DFT results

When Ca8In2Ga in C2/m, #12 is calculated with DFT (r2SCAN), the N(E_F) is 0.27 per eV per atom.
When Ti4TaFe5 in P4/mmm, #123 is calculated with DFT (r2SCAN), the N(E_F) is 0.41 per eV per atom.
We ran DFT (r2SCAN) on TaV2Au2 in I4/mmm, #139 and found that its N(E_F) is 0.57 per eV per atom.
When Cs2AgCaF6 in P4/mmm is calculated with DFT (r2SCAN), the N(E_F) is 0.11 per eV per atom.
When Ta4MoS8 in P63/mmc, #194 is calculated with DFT (r2SCAN), the N(E_F) is 0.13 per eV per atom.
When Pt2BiTe in P-6m2, #187 is calculated with DFT (r2SCAN), the N(E_F) is 0.57 per eV per atom.
We ran DFT (r2SCAN) on YTiNi2 in P4/mmm and found that its N(E_F) is 0.65 per eV per atom.
We ran DFT (r2SCAN) on In7Te in Fm-3m, #225 and found that its N(E_F) is 0.38 per eV per atom.
When La4RhAu3 in Pmm2, #25 is calculated with DFT (r2SCAN), the N(E_F) is 0.70 per eV per atom.
We ran DFT (r2SCAN) on CuAg4Au4 in I4/mmm, #139 and found that its N(E_F) is 0.27 per eV per atom.
When SrNiRhSb2 in P4/nmm, #129 is calculated with DFT (r2SCAN), the N(E_F) is 0.54 per eV per atom.
We ran DFT (r2SCAN) on KLiRu2O8 in C2/m, #12 and found that its N(E_F) is 0.59 per eV per atom.
When Ba2Al7Ge in P-4m2, #115 is calculated with DFT (r2SCAN), the N(E_F) is 0.23 per eV per atom.
We ran r2SCAN+U on Ag7CrF12 in R-3 and found that its N(E_F) is 0.29 per eV per atom.
We ran DFT (r2SCAN) on La3CoPt in P21/c, #14 and found that its N(E_F) is 0.75 per eV per atom.
We ran r2SCAN+rVV10 on NiPTe in Pbcn, #60 and found that its N(E_F) is 0.27 per eV per atom.